When orthorhombic NaHSe (Amm2, No. 38) is calculated with rev-vdW-DF2, the unit-cell volume (Z = 2) is 124.7 Å³. We ran r²SCAN on trigonal Sc3Ga5BAl3N12 (P31m, No. 157) and found that its unit-cell volume (24 atoms) is 271.9 Å³. We ran MACE-MPA-0 (machine-learned potential) on β-Li3TaO4 and found that its unit-cell volume (64 atoms) is 620.3 Å³ and its volume per atom is 9.693 Å³. We ran PBEsol on orthorhombic Zr2AlSb (Pmn2_1, No. 31) and found that its unit-cell volume is 165.3 Å³ and its number of atoms in the cell is 8.